DFT results

When amorphous Si0.83Al0.17O1.92 is calculated with r2SCAN+rVV10 (remark: a learned potential made the glass), the average Born effective charge of Al is 2.62 e, the average Born effective charge of O is -1.61 e and the average Born effective charge of Si is 3.18 e. When In2AlN3 (space group P3m1) (at 15 GPa) is calculated with HSE06, the calculated direct gap E_g,dir is 1.661 eV. We ran r2SCAN+U on MgMn6(PO4)6 (space group P1) and found that its volume is 12.8 A^3/atom. We ran r2SCAN on Ba2Ag3Ga (space group Imm2) and found that its incompressibility is 37 GPa. We ran r2SCAN on ordered YIn0.25Al0.75 (space group P4/mmm) and found that its volume-specific absorption cross-section σ_abs/V of a small sphere in H₂O (400–700 nm) is 13 μm²/μm³ and its volume-specific absorption cross-section σ_abs/V of a small sphere in H₂O (700–1350 nm) is 3.2 μm²/μm³. When LaMgB12 (space group P4/mmm) is calculated with r2SCAN (remark: metallic, and in good metals electrons carry most of the heat), the K/G is 2.75, the v_l is 8.46 km/s, the transverse speed of sound is 4.18 km/s, the mean sound speed is 4.70 km/s, the Debye temperature T_D is 648 K and the κ_L,min is 2.0 W/m·K. When LaIrSiN (001) (space group P4/nmm) (N termination above La) is calculated with r2SCAN, the γ_surf is 1.16 J/m^2. We ran r2SCAN on yttrium oxyfluoride (space group P21/c) (at 300 K) and found that its median free path of the heat carriers is 16 nm, its κ-weighted median phonon speed is 3.1 km/s and its median τ_ph (heat carriers) is 5.1 ps. When S-site F (FS) in platinum(IV) sulfide (space group R-3m) is calculated with HSE06, the E(+1/0) - E_VBM is 1.00 eV, the E_CBM - E(+1/0) is 0.76 eV, the E(0/−1) - E_VBM is 1.64 eV and the E_CBM - E(0/−1) is 0.12 eV. We ran a dielectric-dependent hybrid + spin-orbit coupling on PbZrO3/BaGeO3, pseudomorphic on NdScO3(001) and found that its barrier height for holes going from PbZrO3 to BaGeO3 is 0.761 eV, its calculated band gap E_g of PbZrO3 is 3.316 eV and its calculated band gap E_g of BaGeO3 is 1.828 eV. When Mn2Pd6Sb (space group C2/m) is calculated with r2SCAN, the elastic stiffness C44 is 49.8 GPa, the elastic stiffness C55 is 32.7 GPa, the elastic stiffness C66 is 67.1 GPa, the elastic stiffness C15 is 18.1 GPa, the elastic stiffness C25 is -12.0 GPa and the elastic stiffness C35 is -20.6 GPa. We ran HSE06 + spin-orbit coupling on electrons in In2AsP (space group I-42d) and found that its (PF/τ)_max (300 K) is 0.92 ×10¹⁰ W/(m K² s), its (PF/τ)_max (600 K) is 2.5 ×10¹⁰ W/(m K² s) and its (PF/τ)_max (900 K) is 4.6 ×10¹⁰ W/(m K² s). We ran PBEsol+U on La2CuRuO6 (space group C2/m) and found that its ε_∞ is 7.90, its ionic dielectric constant is 15.7, its index of refraction (n) is 2.81, its birefringence δ is 0.453, its reflectivity below the band gap is 0.226 and its electronic polarizability is 20.5 Å³ per formula unit. When Ti3Pd2Zn3 (space group Immm) is calculated with r2SCAN, the maximum sphere-projected spin moment is 0.83 μ_B. When TbAgSe2 (space group I41md) is calculated with r2SCAN + spin-orbit coupling (remark: The undoped crystal's own electrons and holes change the coefficient by 10 μV/K or more up to 10¹⁸ per cm³ at 900 K, and the second set's often at heavier doping and lower temperature too. Those values hang on the gap, and on giving electrons and holes the same relaxation time. r2SCAN usually makes a gap too narrow. In the DFT code and without spin-orbit coupling, HSE06 gives these bands a gap of 1.43 eV), the relaxation-time-normalized electrical conductivity of the undoped crystal at 600 K is 0.00049 ×10¹⁸ per Ω m s and the relaxation-time-normalized electrical conductivity of the undoped crystal at 900 K is 0.019 ×10¹⁸ per Ω m s. We ran r2SCAN+rVV10 on amorphous Hf0.57W0.38La0.05O2.355 (remark: a learned potential made the glass) and found that its volumetric mass density is 7.524 g cm⁻³, its modulus of elasticity is 81.645 GPa, its ⟨CN_cation⟩ is 5.849, its average bond length is 2.038 angstrom and its E_form is -3.055 eV per atom. We ran r2SCAN on VMoCrMn (space group F-43m) and found that its local magnetic moment on V is -1.53 μ_B, its local magnetic moment on Mo is -0.71 μ_B, its local magnetic moment on Cr is 1.28 μ_B and its local magnetic moment on Mn is 1.80 μ_B. We ran r2SCAN on Ti2MoMn3 (space group P4/mmm) and found that its incompressibility is 188 GPa. When ordered AlSeI0.5Cl0.5 (space group Cm) is calculated with r2SCAN + spin-orbit coupling, the spin splitting of the valence band is 0.00 meV, the spin-splitting parameter α of the valence band is 0.11 eV Å and the conduction band spin-splitting energy is 2 meV. We ran r2SCAN with HSE06 band edges on a Ba vacancy (VBa) in BaAl2O(BO3)2 (space group R32) (in the growth that favours it most) (remark: further charges may be stable) and found that its midgap formation energy is 1.98 eV. When Hf3Pd4Bi4 (space group I-42m) is calculated with r2SCAN, the highest polar longitudinal optical phonon frequency is 187 1/cm. When chalcopyrite magnesium germanium arsenide (temperature: 100) is calculated with r2SCAN, the lattice thermal conductivity κ_L in the c direction at 100 K from the phonon BTE with the r2SCAN functional is 69.73 W/m·K. We ran HSE06 on LaY3Se4 (space group Pm-3m) and found that its calculated E_gap is 0.00 eV. We ran r2SCAN on La2Ag4Zn5 (space group Fmmm) and found that its real permittivity ε′ at 633 nm is -6.2 and its imaginary part of the dielectric function at 633 nm is 17.